- rock-salt CaS, CB electrons: r2SCAN+SOC Seebeck coefficient at 600 K and a carrier concentration of 1e+18 cm⁻³ -592 uV/K, Seebeck coefficient at 600 K and a carrier concentration of 1e+19 cm⁻³ -395 uV/K, Seebeck coefficient at 600 K and a carrier concentration of 1e+20 cm⁻³ -205 uV/K, Seebeck coefficient at 600 K and a carrier concentration of 1e+21 cm⁻³ -65 uV/K